Q: What does PBEsol give for Fe3Th (R-3m)?
A: The unit cell volume (hexagonal axes, 36 atoms) is 541.9 Å³ and the volume per atom is 15.05 Å³.

Task: estimate the r2SCAN result for Si7C (P3m1).
Answer: unit cell volume (8 atoms) 140.8 Å³ and volume per atom 17.60 Å³

Task: estimate the r2SCAN result for Ta2CN (P-3m1).
Answer: volume of the unit cell (Z = 2) 89.75 Å³

Q: What does AM05 give for stannite Cu2CdSnS4 (I-42m)?
A: The volume of the unit cell (Z = 2) is 335.9 Å³.

Q: What does r2SCAN give for In4MgNi2 (R-3m)?
A: The volume of the conventional unit cell (hexagonal axes) is 435.1 Å³, the number of formula units Z is 3 and the volume per atom is 20.72 Å³.

Task: estimate the r2SCAN result for ilmenite cadmium metastannate (R-3).
Answer: volume of the conventional unit cell (hexagonal axes, 30 atoms) 390.1 Å³

Q: What does PET-OMat-S (machine-learned potential) give for MgSe3Te2Zn4 (R3m)?
A: The unit cell volume (hexagonal axes) is 803.8 Å³ and the number of atoms in the cell is 30.

Q: What does r2SCAN give for zeta-C3V4?
A: The unit cell volume (hexagonal axes) is 204.1 Å³ and the number of formula units Z is 3.

Q: What does r2SCAN+rVV10 give for calcium monophosphide (P-62m)?
A: The conventional cell volume (12 atoms) is 286.2 Å³.

Q: What does PBE give for Fe5Nb3V3Zn (R3m)?
A: The unit cell volume (hexagonal axes) is 493.2 Å³ and the number of formula units Z is 3.

Task: estimate the r2SCAN+rVV10 result for Rb4BaAs2 (Pnma).
Answer: conventional cell volume (Z = 4) 1110 Å³

Q: What does BEEF-vdW give for metallic rhodium (R-3m)?
A: The conventional cell volume (hexagonal axes, 9 atoms) is 128.8 Å³.

Task: estimate the PBEsol result for BiCs2I6In (R-3).
Answer: cell volume (hexagonal axes, 30 atoms) 1409 Å³

Task: estimate the r2SCAN result for In3La (I4/mmm).
Answer: unit cell volume (8 atoms) 222.1 Å³

Q: What does r2SCAN give for CaLa2Ni8Pt (R-3m)?
A: The cell volume V (hexagonal axes, Z = 3) is 553.0 Å³ and the volume per atom is 15.36 Å³.

Task: estimate the PBEsol result for defect chalcopyrite zinc indium telluride.
Answer: unit-cell volume 458.2 Å³ and number of atoms in the cell 14

Task: estimate the PET-OMAD-S (machine-learned potential) result for magnesium germanium nitride (P3m1).
Answer: unit cell volume 47.94 Å³ and number of formula units Z 1

Task: estimate the PBEsol result for CsF4Na3 (Pm-3m).
Answer: conventional cell volume 144.6 Å³, number of formula units Z 1 and volume per atom 18.07 Å³

Q: What does r2SCAN give for FeMn4Sb4 (P63/mmc)?
A: The unit-cell volume (18 atoms) is 351.4 Å³.

Task: estimate the SCAN+rVV10 result for CdInRh2 (P4/mmm).
Answer: unit cell volume 64.18 Å³ and number of formula units Z 1

Q: What does PBE give for As3In4Sb (P-43m)?
A: The conventional cell volume is 253.0 Å³ and the number of formula units Z is 1.

Q: What does r2SCAN give for CrGeY6 (Pmmn)?
A: The unit cell volume (16 atoms) is 466.6 Å³.

Task: estimate the PBEsol result for O4TiW (Cmmm).
Answer: unit-cell volume 129.2 Å³ and number of atoms in the cell 12

Q: What does r2SCAN give for AlLi2Zn (F-43m)?
A: The conventional cell volume (Z = 4) is 235.5 Å³.

Q: What does PET-OMat-S (machine-learned potential) give for AgCo5Ti4 (P4/mmm)?
A: The unit cell volume (10 atoms) is 133.9 Å³ and the volume per atom is 13.39 Å³.

Q: What does rev-vdW-DF2 give for Mo3NbS4Se4 (P-6m2)?
A: The cell volume (12 atoms) is 232.9 Å³.

Task: estimate the r2SCAN result for Cd3ZnTe4 (P-4m2).
Answer: unit cell volume 268.0 Å³, number of formula units Z 1 and volume per atom 33.50 Å³

Q: What does r2SCAN give for LaRu2Si2 (I4/mmm)?
A: The volume of the conventional unit cell (Z = 2) is 178.8 Å³.

Q: What does PET-OMAD-S (machine-learned potential) give for AgAu3In (P3m1)?
A: The volume of the unit cell (Z = 1) is 98.88 Å³.

Q: What does AM05 give for Br2HK (R-3m)?
A: The conventional cell volume (hexagonal axes) is 455.1 Å³, the number of atoms in the cell is 12 and the volume per atom is 37.93 Å³.

Q: What does PET-MAD-S 1.6 (machine-learned potential) give for AsAu3Bi2H3La3 (R3)?
A: The cell volume (hexagonal axes, 36 atoms) is 763.5 Å³.

Task: estimate the PBE result for RuSi4Ti (R-3m).
Answer: conventional cell volume (hexagonal axes, Z = 3) 282.5 Å³ and volume per atom 15.70 Å³